At the r2SCAN level, ZrSnO$_4$ (I-4m2, No. 119) shows a highest phonon frequency of 782 cm-1, a highest longitudinal phonon frequency at gamma of 770 cm-1, a mean phonon frequency of 370 cm-1, a Debye temperature of the mean phonon frequency of 710 K, a widest phonon gap of 42 cm-1 and a zero point energy of 68.8 meV/atom. At the r²SCAN+U level, Mn$_2$VSbO$_6$ (P2$_1$/c, No. 14) shows a highest phonon frequency of 734 cm-1, a highest longitudinal phonon frequency at gamma of 722 cm-1, a mean phonon frequency of 349 cm-1, a Debye temperature of the mean phonon frequency of 670 K, a widest phonon gap of 0 cm-1 and a zero point energy of 64.9 meV/atom. At the r²SCAN+rVV10 level, KBiTe$_2$ (R-3m, No. 166) shows a highest phonon frequency of 160 cm-1, a highest longitudinal phonon frequency at gamma of 160 cm-1, a mean phonon frequency of 88 cm-1, a Debye temperature of the mean phonon frequency of 168 K, a widest phonon gap of 0 cm-1 and a zero point energy of 16.3 meV/atom. At the r2SCAN level, LuCu2O4 (C2/c) shows a highest phonon frequency of 665 cm-1, a highest longitudinal phonon frequency at gamma of 663 cm-1, a mean phonon frequency of 349 cm-1, a Debye temperature of the mean phonon frequency of 670 K, a widest phonon gap of 0 cm-1 and a zero point energy of 65.0 meV/atom. According to r2SCAN, Ba$_3$Te$_4$O$_{11}$ (P-1, No. 2) has a highest phonon frequency of 790 cm-1, a highest longitudinal phonon frequency at gamma of 790 cm-1, a mean phonon frequency of 289 cm-1, a Debye temperature of the mean phonon frequency of 553 K, a widest phonon gap of 117 cm-1 and a zero point energy of 53.7 meV/atom. Experimentally, Tm2O3 (Ia-3) has a Debye temperature of 365.6 K (Mn2O3 type, polycrystal, 293 K, from elastic constants, 96% dense). At the r2SCAN level, bixbyite thulia shows a highest phonon frequency of 627 cm-1, a highest longitudinal phonon frequency at gamma of 623 cm-1, a mean phonon frequency of 316 cm-1, a Debye temperature of the mean phonon frequency of 607 K, a widest phonon gap of 60 cm-1 and a zero point energy of 58.8 meV/atom. At the r2SCAN level, SrCaN4 (C2) shows a highest phonon frequency of 1544 cm-1, a mean phonon frequency of 367 cm-1, a Debye temperature of the mean phonon frequency of 704 K, a widest phonon gap of 978 cm-1, a zero point energy of 68.3 meV/atom and an isochoric specific heat at 298 K of 0.647 J/(g K). At the r²SCAN+rVV10 level, Si$_2$Te$_3$S (Cm, No. 8) shows a highest phonon frequency of 528 cm-1 and a highest longitudinal phonon frequency at gamma of 522 cm-1.